Computed values

MPB, on r2SCAN with the gap of HSE06 run on Sc2Se2S (space group C2/m) finished: minimum pitch between two waveguides at 1310 nm = 1141 nm